First-principles data

Q: What does r²SCAN+rVV10 give for Sb3AsO6 [Pc]?
A: The magnetic moment is 0.00 μB per formula unit.

Q: What does r²SCAN give for GdAgS2 [I41md] (remark: other calculations of this phase find no net moment)?
A: The magnetic moment is 7.0 μB per formula unit.

Task: estimate the revTPSS result for MnNiRhSc [No. 47] (remark: another spin order may be lower).
Answer: magnetic moment 4.56 μB per formula unit

Q: What does r²SCAN+rVV10 give for Na2PbCl6 [P312]?
A: The magnetic moment is 0.00 μB per formula unit.

Task: estimate the r²SCAN result for YCu2Si2 [I4/mmm].
Answer: magnetic moment 0.00 μB per formula unit

Task: estimate the mBEEF result for O4OsRb4 [No. 12] (remark: other calculations of this phase find no net moment).
Answer: magnetic moment 2.00 μB per formula unit

Q: What does r²SCAN+rVV10 give for Al2C5Cd2Ti9Tl2 [No. 160]?
A: The magnetic moment is 0.00 μB per formula unit.

Q: What does r²SCAN give for MnFeSi3 [P-4c2]?
A: The magnetic moment is 1.0 μB per formula unit.

Task: estimate the r²SCAN+U result for FeGa2LiMo2O8 [No. 8].
Answer: magnetic moment 0.00 μB per formula unit

Task: estimate the r²SCAN result for CoGeMnPt [No. 216].
Answer: magnetic moment 6.0 μB per formula unit

Q: What does r²SCAN give for Ga2Mo [No. 63]?
A: The magnetic moment is 0.00 μB per formula unit.

Q: What does WC give for CoHfMoTi [No. 99]?
A: The magnetic moment is 0.26 μB per formula unit.

Q: What does rSCAN give for MoReTe4 [No. 187] (remark: another spin order may be lower)?
A: The magnetic moment is 0.98 μB per formula unit.

Q: What does GGA-PBE give for BaNi2S2 [No. 139]?
A: The magnetic moment is 0.00 μB per formula unit.

Q: What does r²SCAN give for HHfMnSi [No. 129]?
A: The magnetic moment is 2.2 μB per formula unit.

Q: What does WC give for eskolaite (chromic oxide)?
A: The magnetic moment is 0.00 μB per formula unit.

Task: estimate the GGA-PBEsol result for BaMnP2S8 [P-3].
Answer: magnetic moment 3.0 μB per formula unit

Task: estimate the r²SCAN+rVV10 result for Br6KRe [No. 15].
Answer: magnetic moment 2.0 μB per formula unit

Task: estimate the DFT-LDA result for MnF6 [R-3] (remark: another spin order may be lower).
Answer: magnetic moment 1.00 μB per formula unit

Q: What does r²SCAN give for Lu2(CN2)3 (lutetium carbodiimide) [No. 167]?
A: The magnetic moment is 0.00 μB per formula unit.

Q: What does r²SCAN give for Ge3Li4Mg4 [No. 164]?
A: The magnetic moment is 0.00 μB per formula unit.

Q: What does r²SCAN give for Fe2Co2RhIr3 [R3m]?
A: The magnetic moment is 15.15 μB per formula unit.

Task: estimate the r²SCAN+U result for Ga4In3O24V9 [No. 164] (remark: the magnetic order is undecided).
Answer: magnetic moment 0.00 μB per formula unit

Task: estimate the GGA-PBEsol result for HfV3Bi2 [Cmcm] (remark: another spin order may be lower).
Answer: magnetic moment 0.91 μB per formula unit